Calculated properties

With r²SCAN+D4, we obtain for H4Si3O4 in P21/c a unit cell volume (44 atoms) of 539.4 Å³ and a volume per atom of 12.26 Å³. Calculations on ordered Cs0.5Li0.5ZnBr3 in #140 with r²SCAN+rVV10 yield a unit cell volume of 1438 Å³ and a number of atoms in the cell of 40. With DFT-PBEsol, we obtain for C11b Ni2Ta a unit cell volume (Z = 2) of 76.60 Å³. With PET-OMAD-S (machine-learned potential), we obtain for SnGeSi6 in #25 a unit cell volume of 175.0 Å³, a number of formula units Z of 1 and a volume per atom of 21.88 Å³. With hybrid DFT (HSE06), we obtain for CuLaP in #109 a unit cell volume of 241.1 Å³ and a number of formula units Z of 4. Calculations on HgTeF6 in #163 with DFT (r2SCAN) yield a unit cell volume of 269.1 Å³, a number of formula units Z of 2 and a volume per atom of 16.82 Å³. With DFT-PBEsol, we obtain for V3NbSi4 in #47 a unit cell volume (8 atoms) of 106.8 Å³. With r²SCAN+rVV10, we obtain for MgCl2O4 in #2 a unit cell volume (14 atoms) of 198.4 Å³ and a volume per atom of 14.17 Å³. With DFT (r2SCAN), we obtain for Be3WN4 in P-43m a unit cell volume of 71.44 Å³ and a number of formula units Z of 1. With MS1, we obtain for InScN2 in I-42d a unit cell volume of 244.6 Å³ and a number of formula units Z of 4. Calculations on Ti8PbGe3 in Imm2 with DFT (r2SCAN) yield a unit cell volume (Z = 2) of 394.4 Å³ and a volume per atom of 16.43 Å³. Calculations on Ni3Fe5Y2B2 in #183 with DFT (r2SCAN) yield a unit cell volume (Z = 1) of 154.7 Å³. With hybrid DFT (HSE06), we obtain for RuFeSi8 in #65 a unit cell volume of 293.4 Å³ and a number of atoms in the cell of 20. Calculations on Cd2SrAs2 in #164 with hybrid DFT (HSE06) yield a unit cell volume (Z = 1) of 129.6 Å³. With SevenNet-0 (machine-learned potential), we obtain for IrCuLaGe2 in #119 a unit cell volume of 190.1 Å³ and a number of atoms in the cell of 10. Calculations on CuRu in #38 with SevenNet-l3i5 (machine-learned potential) yield a unit cell volume (12 atoms) of 156.7 Å³ and a volume per atom of 13.06 Å³. Calculations on MoSnSSe3 in #6 with r²SCAN+rVV10 yield a unit cell volume of 140.5 Å³, a number of atoms in the cell of 6 and a volume per atom of 23.41 Å³. Calculations on ordered In0.5Ga0.5P in #156 with DFT (r2SCAN) yield a unit cell volume of 91.75 Å³ and a number of atoms in the cell of 4. With PET-OMAD-S (machine-learned potential), we obtain for pyrite-type RhSe2 a unit cell volume of 214.5 Å³ and a number of atoms in the cell of 12. Calculations on InAuNi2 in #225 with DFT (r2SCAN) yield a unit cell volume (16 atoms) of 229.4 Å³. Calculations on Ga12PdU4 in #229 with DFT (r2SCAN) yield a unit cell volume (Z = 2) of 639.5 Å³. Calculations on Ag6PtPd2 in #12 with DFT (r2SCAN) yield a unit cell volume of 295.4 Å³, a number of atoms in the cell of 18 and a volume per atom of 16.41 Å³. With DFT (r2SCAN), we obtain for Ti2Hf5N3 in #166 a unit cell volume (hexagonal axes, 30 atoms) of 457.5 Å³. With DFT-PBEsol, we obtain for ordered KTa0.5Nb0.5O3 in #38 a unit cell volume (20 atoms) of 255.0 Å³ and a volume per atom of 12.75 Å³.